Computed values

Calculations on the complex formed by an In-on-Hf substitution and Cu at an interstitial site in monoclinic hafnia with r2SCAN meta-GGA yield a pairing energy (positive = bound) for (In_Hf–Cuᵢ)²⁺ formed from In_Hf⁻ + Cuᵢ³⁺ of 1.04 eV, a pairing energy (positive = bound) for (In_Hf–Cuᵢ)⁺ formed from In_Hf⁻ + Cuᵢ²⁺ of 0.78 eV and a pairing energy (positive = bound) for (In_Hf–Cuᵢ)⁰ formed from In_Hf⁻ + Cuᵢ⁺ of 0.40 eV.